Simulation summary

DFT-r2SCAN predicts that Ti2Ni9Zn in P4/mmm has a m(Ti) of -0.09 Bohr magnetons.
DFT-r2SCAN gives Ni2Pt3Ag in P4/mmm a m(Ni) of 1.04 Bohr magnetons.
DFT-r2SCAN gives Li2IrCl6 (lithium hexachloroiridate(IV)) in Pnnm a m(Ir) of 0.53 Bohr magnetons.
r2SCAN+rVV10 predicts that NpPuI6 in C2/c has a m(Np) of 3.83 Bohr magnetons and a m(Pu) of 4.94 Bohr magnetons.